Calculated properties

Within r2SCAN+rVV10, BaMnS3 (space group P63/mmc) is found to have a theoretical density of 4.38 g/cm^3 and a cohesion energy of 4.50 eV/atom.
GaPt₂Mg (space group Fm3̄m) was studied in r2SCAN, where its magnetization M equals 0.0 μ_B/atom.
Pb₅Ba₃S₈ (space group P1) was studied in r2SCAN+rVV10, averaged at 300 K, where its average effective mass of holes equals 0.37 m_0.
Within r2SCAN, Al₂CuNiSi₂ (space group R3m) is found to have a r2SCAN resistivity of a square wire of width 8 nm at room temperature of 22.5 μΩ-cm.